Within r2SCAN+rVV10, K2VSbSeS4 (Pnma) is found to have a magnetic moment of 0.00 μB/formula unit. Within DFT-r2SCAN, RhPd5 (P-3m1) is found to have a net magnetisation per formula unit of 3.26 μ_B. Within DFT-HSE06, the strontium calcium hafnium oxide Sr3CaHf4O12 (Pm) is found to have a total magnetic moment per formula unit of 0.00 μB. Within DFT-r2SCAN, the thorium niobium nitride ThNb2N4 (C2/m) is found to have a magnetic moment of 0.00 μB per formula unit. BaMoF6 (R-3) was studied in DFT-PBEsol, where its magnetic moment equals 2.0 μB/formula unit. Mg2Ga2Se5 (P-3m1) was studied in r2SCAN+rVV10, where its magnetic moment equals 0.00 μB/formula unit. Ni3Ir2Zn4GeSb (P3m1) was studied in DFT-r2SCAN (remark: the magnetic order is undecided), where its net moment per formula unit equals 0.00 μB. Within DFT-r2SCAN, Lu2Fe17 intermetallic (R-3m) is found to have a magnetic moment per formula unit of 41.14 μB. Within r2SCAN+rVV10, PbICl (P-62m) is found to have a magnetic moment per formula unit of 0.00 μB. Within r2SCAN+rVV10, the bismuth indium telluride Bi2In2Te5 (P-3m1) is found to have a magnetic moment of 0.00 μB/formula unit. Within DFT-r2SCAN, CdPt3O6 (Cmmm) is found to have a total magnetic moment of 0.00 μB per formula unit. Within DFT-r2SCAN, RbClF4 (I4/mcm) is found to have a total spin moment of 0.00 μB/formula unit.